{"compound": "Nb5TeSeS2", "space_group": "Cm", "method": "LAK", "remark": "doubtful: it includes the strain energy of another functional's geometry", "energy of mixing from Nb5Se2S2 and Nb5Te2S2 in the C2/m structure [meV/atom]": 4.403}